{"compound": "thorium oxysulfide (ThOS)", "space_group": "No. 129", "system": "hole carriers", "method": "r2SCAN with spin–orbit coupling", "thermopower at 300 K for a doping level of 1e+18 cm⁻³ [μV K⁻¹]": 498, "thermopower at 300 K for a doping level of 1e+19 cm⁻³ [μV K⁻¹]": 304, "thermopower at 300 K for a doping level of 1e+20 cm⁻³ [μV K⁻¹]": 131, "thermopower at 300 K for a doping level of 1e+21 cm⁻³ [μV K⁻¹]": 36}
{"compound": "Sn(BF4)2", "space_group": "C2/m", "method": "HSE06", "electronic contribution to the dielectric constant": 2.33, "RI": 1.53, "birefringence": 0.050, "reflectivity below the band gap": 0.044, "electronic polarizability α_e [Å³ per formula unit]": 9.39}
{"compound": "NbV2", "space_group": "No. 227", "method": "G0W0@r2SCAN", "excited-electron lifetime at 2 eV from one-shot GW [fs]": 7.9, "hot-electron inelastic mean free path at 2 eV calculated with G0W0 [nm]": 1.7, "hot-electron inelastic mean free path at 5 eV calculated with G0W0 [nm]": 0.5, "G0W0 hole lifetime at 2 eV [fs]": 2.5, "inelastic scattering length of holes at 2 eV in the G0W0 approximation [nm]": 0.6}
{"compound": "CeFe3B2", "space_group": "P6/mmm", "method": "PBEsol", "net magnetic moment μ [Bohr magnetons per atom]": 0.1}